First-principles data

Q: What does r²SCAN give for HfFe4Zn (F-43m, No. 216)?
A: The energy above hull (E_hull) is 86 meV atom⁻¹, the cohesive energy (E_coh) is 4.47 eV per atom, the N(EF) is 1.26 per eV per atom, the Sommerfeld constant without mass enhancement is 17.82 mJ/(mol K²), the ρ_calc is 9.52 g/cm^3 and the ΔEf with SOC is -0.060 eV per atom.

Q: What does r²SCAN give for Hf5Fe4Pt (P4/mmm, No. 123)?
A: The energy above hull (E_hull) is 87 meV atom⁻¹, the cohesive energy (E_coh) is 5.94 eV per atom, the N(EF) is 0.44 per eV per atom, the Sommerfeld constant without mass enhancement is 10.4 mJ/(mol K²), the ρ_calc is 13.5 g/cm^3 and the ΔEf with SOC is -0.328 eV per atom.

Task: estimate the PBEsol+DMFT result for MgNi2B2 (I4/mmm, No. 139).
Answer: Sommerfeld coefficient γ 6.550 mJ/(mol K²)

Task: estimate the r²SCAN result for AuGeSi (Amm2).
Answer: energy above hull (E_hull) 84 meV atom⁻¹, cohesive energy (E_coh) 3.91 eV per atom, N(EF) 0.16 per eV per atom, Sommerfeld constant without mass enhancement 1.14 mJ/(mol K²), ρ_calc 7.68 g/cm^3 and ΔEf with SOC 0.065 eV per atom

Q: What does PBEsol+DMFT give for a 2D sheet of NbTe2 (P6_3/mmc, No. 194) (1 layer thick)?
A: The Sommerfeld coefficient γ is 7.929 mJ/(mol K²).

Task: estimate the r2SCAN, harmonic result for BaTb2PdO5 (Pnma) (element: Ba).
Answer: upper-to-lower edge frequency ratio of the lowest phonon band gap (r2SCAN, 1 if no gap) 1, zero-point energy (r2SCAN) 51.7 meV atom⁻¹, harmonic vibrational entropy at 298 K from r2SCAN 232.2 J/(mol K), average vibrational frequency of Ba (r2SCAN) 85 1/cm, r²SCAN average force constant of barium 75 N/m and square root of the one-axis MSD of barium atoms at 0 K calculated with the r²SCAN functional 0.0418 Å

Q: What does r²SCAN give for La6RhZn5 (Immm, No. 71)?
A: The energy above hull (E_hull) is 22 meV atom⁻¹, the cohesive energy (E_coh) is 3.43 eV per atom, the N(EF) is 0.69 per eV per atom, the Sommerfeld constant without mass enhancement is 19.6 mJ/(mol K²) and the ρ_calc is 6.78 g/cm^3.

Q: What does r²SCAN give for Co3ZnIn2 (P4/mmm)?
A: The energy above hull (E_hull) is 190 meV atom⁻¹, the cohesive energy (E_coh) is 3.25 eV per atom, the N(EF) is 0.34 per eV per atom, the Sommerfeld constant without mass enhancement is 4.74 mJ/(mol K²) and the ρ_calc is 9.16 g/cm^3.

Q: What does r²SCAN give for Au5Zn (Cmmm, No. 65)?
A: The energy above hull (E_hull) is 10 meV atom⁻¹, the cohesive energy (E_coh) is 3.19 eV per atom, the N(EF) is 0.30 per eV per atom, the Sommerfeld constant without mass enhancement is 4.20 mJ/(mol K²), the ρ_calc is 17.12 g/cm^3 and the ΔEf with SOC is -0.094 eV per atom.

Task: estimate the r²SCAN result for ScHfIn2 (Cmmm, No. 65).
Answer: energy above hull (E_hull) 21 meV atom⁻¹, cohesive energy (E_coh) 4.18 eV per atom, N(EF) 0.51 per eV per atom, Sommerfeld constant without mass enhancement 4.80 mJ/(mol K²), ρ_calc 8.65 g/cm^3 and ΔEf with SOC -0.390 eV per atom

Task: estimate the GGA-PBEsol result for BaTaO3 (Pm-3m, No. 221).
Answer: αV/3 (300 K) 6.142 ×10⁻⁶ K⁻¹, Grüneisen parameter at 300 K 1.446, Cp (300 K) 103.00 J/(mol K) and entropy S at T = 298.15 K 115.65 J/(mol K)

Q: What does PBEsol+DMFT give for LaCoSi3 (I4mm, No. 107)?
A: The Sommerfeld coefficient γ is 4.930 mJ/(mol K²).

Task: estimate the r²SCAN result for Na2MgSn (P63/mmc).
Answer: heat capacity at constant volume (50 K) 37.6 J/(mol K), heat capacity at constant volume (100 K) 71.6 J/(mol K), heat capacity at constant volume (200 K) 90.8 J/(mol K), heat capacity at constant volume (298 K) 95.6 J/(mol K), heat capacity at constant volume (600 K) 98.8 J/(mol K) and heat capacity at constant volume (1000 K) 99.2 J/(mol K)

Q: What does r²SCAN give for Ta2Nb5Au (I4/mmm, No. 139)?
A: The energy above hull (E_hull) is 48 meV atom⁻¹, the cohesive energy (E_coh) is 6.47 eV per atom, the N(EF) is 0.82 per eV per atom, the Sommerfeld constant without mass enhancement is 15.36 mJ/(mol K²), the ρ_calc is 11.96 g/cm^3 and the ΔEf with SOC is -0.053 eV per atom.

Task: estimate the r²SCAN result for Ni5PtAl6 (Cmmm, No. 65).
Answer: energy above hull (E_hull) 20 meV atom⁻¹, cohesive energy (E_coh) 4.94 eV per atom, N(EF) 0.38 per eV per atom, Sommerfeld constant without mass enhancement 10.7 mJ/(mol K²), ρ_calc 7.36 g/cm^3 and ΔEf with SOC -0.724 eV per atom

Q: What does r2SCAN, harmonic give for BeGaON (Pca2_1, No. 29)?
A: The upper-to-lower edge frequency ratio of the lowest phonon band gap (r2SCAN, 1 if no gap) is 1, the zero-point energy (r2SCAN) is 92.2 meV atom⁻¹ and the harmonic vibrational entropy at 298 K from r2SCAN is 48.4 J/(mol K).

Q: What does r²SCAN give for La7NiRh4 (Cm, No. 8)?
A: The energy above hull (E_hull) is 31 meV atom⁻¹, the cohesive energy (E_coh) is 5.09 eV per atom, the N(EF) is 0.66 per eV per atom, the Sommerfeld constant without mass enhancement is 18.7 mJ/(mol K²) and the ρ_calc is 7.25 g/cm^3.

Task: estimate the PBEsol+DMFT result for NiAs-type TiSe (P63/mmc) (-2% biaxial strain in the (11-20) plane).
Answer: Sommerfeld coefficient γ 4.102 mJ/(mol K²)

Task: estimate the PBEsol+DMFT result for TiRuFeAl (F-43m, No. 216).
Answer: Sommerfeld coefficient γ 16.696 mJ/(mol K²)

Q: What does r²SCAN give for the CuAl2 phase?
A: The ΔV/V on formation from the elements is -0.159 %, the enthalpy of formation is -46.2 kJ/mol, the energy relative to competing phases is 0.33 kJ/mol, the Young's modulus is 115 GPa, the bulk modulus is 114 GPa and the shear modulus G is 43 GPa.

Task: estimate the r2SCAN+rVV10 result for amorphous silicon boron lithium oxide (B/(Si+B+Li) = 0.25, Li/(Si+B+Li) = 0.25) (remark: a learned potential made the glass).
Answer: phonon contribution to the entropy at 300 K 1.71 k_B per atom and zero-point energy 106 meV atom⁻¹

Q: What does r²SCAN give for LaCoSi (P2_1/c, No. 14)?
A: The energy above hull (E_hull) is 38 meV atom⁻¹, the cohesive energy (E_coh) is 5.05 eV per atom, the N(EF) is 0.43 per eV per atom, the Sommerfeld constant without mass enhancement is 3.03 mJ/(mol K²) and the ρ_calc is 6.38 g/cm^3.

Experimentally, InSe (rhombohedral, R3m) has a standard entropy of 81.6 J/(mol K) (298 K).
Q: What does r2SCAN+rVV10 give for monoclinic InSe?
A: The phonon contribution to the entropy (T = 50 K) is 14.4 J/(mol K), the phonon contribution to the entropy (T = 100 K) is 35.0 J/(mol K), the phonon contribution to the entropy (T = 200 K) is 64.2 J/(mol K), the phonon contribution to the entropy (T = 298 K) is 83.0 J/(mol K), the phonon contribution to the entropy (T = 600 K) is 117.2 J/(mol K) and the phonon contribution to the entropy (T = 1000 K) is 142.6 J/(mol K).

Task: estimate the r²SCAN result for Ca3Ni7Si2 (R-3m).
Answer: energy above hull (E_hull) 21 meV atom⁻¹, cohesive energy (E_coh) 4.39 eV per atom, N(EF) 0.46 per eV per atom, Sommerfeld constant without mass enhancement 13.1 mJ/(mol K²) and ρ_calc 5.57 g/cm^3

Task: estimate the r²SCAN result for CaLaRh2Al (Imm2, No. 44).
Answer: energy above hull (E_hull) 12 meV atom⁻¹, cohesive energy (E_coh) 4.88 eV per atom, N(EF) 0.49 per eV per atom, Sommerfeld constant without mass enhancement 5.80 mJ/(mol K²) and ρ_calc 6.38 g/cm^3

Q: What does r²SCAN give for NaClF5 (Cmcm, No. 63)?
A: The energy above hull (E_hull) is 108 meV atom⁻¹, the cohesive energy (E_coh) is 2.20 eV per atom, the N(EF) is 0.08 per eV per atom, the Sommerfeld constant without mass enhancement is 1.40 mJ/(mol K²) and the ρ_calc is 2.47 g/cm^3.

Q: What does PBEsol+DMFT give for Nb2Au (Fmmm, No. 69)?
A: The Sommerfeld coefficient γ is 5.859 mJ/(mol K²).

Task: estimate the r²SCAN result for Pd14CuIn (Amm2, No. 38).
Answer: energy above hull (E_hull) 31 meV atom⁻¹, cohesive energy (E_coh) 4.10 eV per atom, N(EF) 1.08 per eV per atom, Sommerfeld constant without mass enhancement 40.8 mJ/(mol K²) and ρ_calc 11.52 g/cm^3

Task: estimate the r²SCAN result for MoNi5Cu2 (I4/mmm, No. 139).
Answer: energy above hull (E_hull) 36 meV atom⁻¹, cohesive energy (E_coh) 4.58 eV per atom, N(EF) 0.95 per eV per atom, Sommerfeld constant without mass enhancement 17.84 mJ/(mol K²) and ρ_calc 9.52 g/cm^3

Q: What does r²SCAN give for Nb2Cr4Al3C3 (C2/c, No. 15)?
A: The energy above hull (E_hull) is 17 meV atom⁻¹, the cohesive energy (E_coh) is 5.35 eV per atom, the N(EF) is 0.30 per eV per atom, the Sommerfeld constant without mass enhancement is 8.4 mJ/(mol K²) and the ρ_calc is 5.88 g/cm^3.

Q: What does r²SCAN give for CaLa2Sc2In5 (P4/mbm)?
A: The energy above hull (E_hull) is 102 meV atom⁻¹, the cohesive energy (E_coh) is 3.50 eV per atom, the N(EF) is 0.68 per eV per atom, the Sommerfeld constant without mass enhancement is 16.1 mJ/(mol K²) and the ρ_calc is 6.02 g/cm^3.

Task: estimate the PBEsol+DMFT result for the (010) surface of Rb2PdPtO4 (Amm2) (7.3 Å film).
Answer: Sommerfeld coefficient γ 30.552 mJ/(mol K²)